{"formula": "TiAgF6", "sg": "P-1", "xc": "GGA-PBEsol", "magnetization M [μ_B/atom]": 0.12}
{"formula": "neodymium copper oxide (Nd2CuO4)", "sg": "I4/mmm, tetragonal", "xc": "GGA-PBEsol", "magnetization M [μ_B/atom]": 0.80}
{"formula": "Rb2FeTe3O12", "sg": "R-3m, rhombohedral", "xc": "r²SCAN", "magnetization M [μ_B/atom]": 0.00}
{"formula": "LaNiO3", "sg": "Pnma, orthorhombic", "xc": "r2SCAN+U", "magnetization M [μ_B/atom]": 0.20}
{"formula": "LaIrO3", "sg": "Pnma, orthorhombic", "xc": "r²SCAN", "magnetization M [μ_B/atom]": 0.00}
{"formula": "K2Zn(SO4)2·6H2O Tutton salt", "xc": "r²SCAN", "magnetization M [μ_B/atom]": 0.00}
{"formula": "FeCoPd5", "sg": "R3m, rhombohedral", "xc": "r²SCAN", "magnetization M [μ_B/atom]": 0.97}
{"formula": "CsGdZnTeSe2", "sg": "Cmcm, orthorhombic", "xc": "r2SCAN+rVV10", "magnetization M [μ_B/atom]": 0.00}